Calculated properties

cesium tin triiodide (Pnma); r²SCAN+rVV10; unit cell volume (Z = 4) 910.6 Å³; volume per atom 45.53 Å³
GePtZr (Pnma); r²SCAN; unit cell volume (Z = 4) 205.6 Å³
CsF6Re (R-3m); GGA-PBEsol; unit-cell volume (hexagonal axes) 450.2 Å³; number of atoms in the cell 24; volume per atom 18.76 Å³
KO2Pb (R-3m); r²SCAN+rVV10; volume of the conventional unit cell (hexagonal axes, Z = 3) 201.7 Å³
Cs2CrSe2 (Cmcm); GGA-PBE; unit cell volume (Z = 4) 746.0 Å³
Y2NF3 (P-4m2); r²SCAN; cell volume V 82.08 Å³; number of atoms in the cell 6
In2Pd (I4/mcm); HSE; cell volume V (12 atoms) 247.7 Å³; volume per atom 20.64 Å³
GaSb2Se (R3m); r²SCAN+D3(BJ); unit cell volume (hexagonal axes) 318.1 Å³; number of atoms in the cell 12
Sr2Zr3N5 (P63/mmc); r²SCAN; volume of the conventional unit cell (20 atoms) 282.6 Å³
Sc3IrIn3Sn2 (P-62m); r²SCAN; unit cell volume 199.0 Å³; number of atoms in the cell 9
Mn2VGa3 (P4/mmm); GGA-PBEsol; unit-cell volume (Z = 1) 78.44 Å³; volume per atom 13.07 Å³
CMoN4Ti4 (Imm2); GFN1-xTB (tight binding); unit cell volume (Z = 2) 186.0 Å³; volume per atom 9.299 Å³
HfIn (P4/nmm); r²SCAN; volume of the unit cell (4 atoms) 90.41 Å³
InGa4P5 (R3m); CHGNet 0.3.0 (machine-learned potential); cell volume V (hexagonal axes) 650.8 Å³; number of atoms in the cell 30; volume per atom 21.69 Å³
NiPd (R-3m); GGA-PBE; cell volume (hexagonal axes) 160.0 Å³; number of formula units Z 6
PbAl2O4 (Ama2); r²SCAN; volume of the conventional unit cell (28 atoms) 398.4 Å³; volume per atom 14.23 Å³
Cl6FeTl4 (Cc); r²SCAN+U+rVV10; volume of the unit cell (Z = 4) 1246 Å³
nickel; GGA-PBEsol; unit cell volume 41.53 Å³; number of atoms in the cell 4
carbon dioxide (P6222); PET-MAD-S 1.6 (machine-learned potential); unit cell volume (Z = 3) 72.25 Å³
Al2Ti5W (P-4m2); HSE (remark: doubtful); unit cell volume 131.9 Å³; number of atoms in the cell 8; volume per atom 16.49 Å³
Ag2Se (Pnma); r²SCAN; unit cell volume (12 atoms) 244.8 Å³
Li2WO4·H2O (P1); r²SCAN; cell volume V (10 atoms) 122.3 Å³
gold(III) phosphate (I-4); r²SCAN; unit cell volume 149.4 Å³; number of formula units Z 2; volume per atom 12.45 Å³
B5Cu3Pd9 (P-62m); r²SCAN; volume of the conventional unit cell 203.8 Å³; number of formula units Z 1; volume per atom 11.99 Å³